DFT results

BaSr₂O₃ [P-3m1], N incorporated on the O sublattice (NO), site 2d at 1/3 2/3 0.82; r2SCAN with HSE06 band edges (remark: further charges may be stable); 0–0 transition energy for hole capture starting from charge state -1 2.53 eV; relaxation energy for hole capture in charge state -1 0.82 eV; mean energy of the phonons coupled to hole capture by a centre of charge -1 36 meV; Huang–Rhys factor S (lower bound, hole capture, q = -1) 22.6; classical activation energy for non-radiative capture of a hole by the defect with charge -1 0.89 eV; photoluminescence peak energy for radiative recombination of a valence-band hole with the defect in charge state -1 1.71 eV
ordered Sr₀.₂₅Ca₀.₇₅HfO₃ [Pm]; r²SCAN; C46 -1.1 GPa
CoV(PO4)2 [P21/m]; r2SCAN+U; computed minimum direct band gap 1.26 eV
SrAuIn [P-62m]; r²SCAN; strontium 4d density of states at the Fermi energy per eV per strontium atom 0.57; gold 5d density of states at the Fermi energy per eV per gold atom 0.072; indium 5s density of states at the Fermi energy per eV per indium atom 0.036; indium 5p density of states at the Fermi energy per eV per indium atom 0.68
Al₈Ge [I4/mmm]; r²SCAN; C11 133 GPa; C12 65.3 GPa; C13 69.1 GPa; C33 124 GPa; C44 35.6 GPa; C66 24.9 GPa
Fm-3m Li2O(111) on R-3m GeSb2Te4(0001); r2SCAN+rVV10 with HSE06 band edges; valence band offset (Li₂O relative to GeSb₂Te₄) -0.85 eV
Pnma NiSi(001) on I4/mmm Ca4Bi2O(001); r2SCAN+rVV10 (remark: this method failed a lab check: work of separation); work of separation (WoS) 1.16 J/m2
ordered GaTe₀.₂₅Se₀.₂₅S₀.₅ [Cm]; HSE06+D3; mean nearest-neighbour (NN) distance of selenium for a coordination number of 3 2.475 Å; mean nearest-neighbour (NN) distance of tellurium for a coordination number of 3 2.613 Å
C₆H₄PbS₂ [P2₁/c]; r2SCAN+rVV10; C46 -0.9 GPa
BaNi₃As₂ [C2/m]; r²SCAN; lightness (L*) 73; redness (a*) -1; yellowness (b*) 7; C* (CIELAB color) 7
C₁₅H₁₂AgF₃N₄O₃S [P-1]; r2SCAN+rVV10; me* (19° from [111]) 2.7 mₑ; me* (16° from [10−1]) 8.2 mₑ; me* (18° from [1−11]) 20 mₑ
double perovskite La₂MgGeO₆; r²SCAN; mass density 6.66 g/cm^3
Cd₂SnTe₂Se₂ [P2], at 6 GPa; PET-OMat-S (machine-learned potential); lowest zone-center optical phonon frequency (negative if imaginary) 31.60 cm⁻¹
delafossite copper scandium oxide [R-3m], free carriers (electrons); r2SCAN with spin–orbit coupling; highest power factor normalised by the relaxation time at 300 K 17 ×10¹⁰ W/(m K² s); highest power factor normalised by the relaxation time at 600 K 52 ×10¹⁰ W/(m K² s); highest power factor normalised by the relaxation time at 900 K 89 ×10¹⁰ W/(m K² s)
FeIn₃₁O₄₈ [R-3]; r²SCAN; B0 169 GPa
SrSc₂F₈ [C2/m]; r²SCAN; C44 41.2 GPa; C55 61.4 GPa; C66 9.3 GPa; C15 -4.6 GPa; C25 -20.0 GPa; C35 -17.5 GPa
Pt₃Te₂ [R32]; N12-SX; computed band gap Eg 0.00 eV
carbon diselenide [P4₂/mnm], at 2 GPa, started as P41212; HSE06+D3; mass density 3.517 g/cm^3; avg. NN distance rNN 1.683 Å; d_min(C–any atom) 1.683 Å
MoTeSe [Pmn2₁]; LDA; ΔHf -0.25 eV atom⁻¹
amorphous SrTiO3, interstitial Ag, mean over sites; HSE (remark: this method failed its lab check; a learned potential made the glass; only 3 of 6 sites gave a value); effective Hubbard correlation energy U of the defect in the +1 charge state 3.02 eV; effective Hubbard correlation energy U of the defect in the 0 charge state -0.11 eV
CaYPS [R3m]; PET-OMat-S (machine-learned potential); lowest zone-center optical phonon frequency (negative if imaginary) 134.5 cm⁻¹; mean phonon thermal conductivity κph at a temperature of 300 K 8.092 W m-1 K-1; κL perpendicular to c at 300 K 9.129 W m-1 K-1; c-axis lattice thermal conductivity at 300 K 6.018 W m-1 K-1; κl,avg (300 K, no isotope scattering) 8.285 W m-1 K-1
C₈H₁₈N₄O₆ [P2₁/c]; DD-PBE0; computed band gap Eg 7.54 eV
P4/nmm SrHCl(001) on I-42m Cu2ZnSiTe4(001); r2SCAN+rVV10; work of separation (WoS) 0.44 J/m2; minimum interfacial distance 2.37 Å; interface dipole (ID) -0.45 eV
lanthanum chromium borate [R32], at 300 K; r2SCAN+U; median free path ℓ of the phonons that carry heat 22 nm; median vg of heat-carrying phonons 3.1 km s⁻¹; κ-weighted median phonon relaxation time 7.8 ps
Ag2MgSiSe4 [I-42m]; r2SCAN with spin–orbit coupling; SOC-induced valence-band spin splitting 0.00 meV; valence-band spin-splitting coefficient α 0.06 eV Å; spin-orbit-induced spin splitting in the conduction band 0.00 meV; spin-splitting coefficient αCB 0.05 eV Å
Li₂IrSi₃ [P6₃/mmc]; r²SCAN; N(EF) 0.24 per eV per atom
CaMnF₆ [Fm-3m], Fe incorporated on the Mn sublattice (FeMn), 1 in 4; HLE17; net spin magnetic moment per cell 13 Bohr magnetons; maximum site-projected spin moment 3.550 Bohr magnetons
Ca₅Au₄In [P4/mmm]; SevenNet-0 (machine-learned potential); elastic stiffness coefficient c44 17.40 GPa; Poisson's ratio (Voigt–Reuss–Hill average) 0.347; longitudinal sound speed in the polycrystalline material 3.031 km s⁻¹; polycrystalline transverse sound velocity 1.469 km s⁻¹; Debye characteristic temperature from elastic data 167.3 K
In2Al4As5Bi [P3m1]; GGA-PBEsol; volume per atom 26.0 Å^3/atom
Eu(NH₃)₂Br₂ [C2/m]; HSE; computed band gap Eg 2.79 eV
Na₂PtSe₂ [Cmc2₁], Fe incorporated on the Pt sublattice (FePt); r2SCAN with HSE06 band edges; E(0/1+) - E_VBM 0.49 eV; donor ionization energy (0/1+) 1.34 eV
La₂YSbO₇ [Imma]; r²SCAN; electronic dielectric constant 4.06; ionic dielectric constant 16.1; refractive index 2.01; optical birefringence 0.021; reflectance R (hν < Eg) 0.113; clamped-ion polarisability 19.4 Å³ per formula unit